YRhBi intermetallic (space group Pnma, #62) | r²SCAN | states at the Fermi level per eV per atom of its element (Y 4d): 0.48 | states at the Fermi level per eV per atom of its element (Rh 4d): 0.51 | states at the Fermi level per eV per atom of its element (Bi 6s): 0.028 | states at the Fermi level per eV per atom of its element (Bi 6p): 0.33